DFT results

formula & symmetry & theory & result \\
\hline
GeSiCl & P-3m1 & r2SCAN+rVV10 & in-plane electron effective mass m*ab 0.22 m0; electron effective mass along c 32 m0 \\
CuSeO4 & C2221 & r2SCAN & electron effective mass along c 5.1 m0; effective mass of electrons along the crystallographic b axis 14 m0; electron mass parallel to the a-axis 14 m0 \\